HfAgIn (space group F-43m)
functional: r2SCAN
D$_{calc}$: 10.05 g/cm^3
energy above the convex hull of competing phases: 141 meV per atom
crystal binding energy relative to isolated atoms: 3.93 eV atom⁻¹
total DOS at the Fermi energy: 0.06 per eV per atom

ZrNb2Mo (space group P4/mmm)
functional: r2SCAN
D$_{calc}$: 8.357 g/cm^3
average nearest-neighbor distance: 2.833 Å
lattice constant a: 3.250 Å
lattice constant c: 7.015 Å
average nearest-neighbor distance at the 13-coordinate Nb site: 3.020 Å

Ca$_{5}$Mn$_{5}$O$_{13}$ (space group P4/m, no. 83)
functional: r2SCAN
remark: not the ground state
D$_{calc}$: 4.353 g/cm^3
average nearest-neighbor distance: 2.010 Å
lattice constant a: 8.304 Å
lattice constant c: 3.779 Å
avg. 1NN shell distance (Ca site): 2.723 Å

RbAuPo (space group P6$_{3}$/mmc, no. 194)
functional: r2SCAN+rVV10
D$_{calc}$: 7.77 g/cm^3
energy above the convex hull of competing phases: -3 meV per atom
crystal binding energy relative to isolated atoms: 2.97 eV atom⁻¹
total DOS at the Fermi energy: 0.05 per eV per atom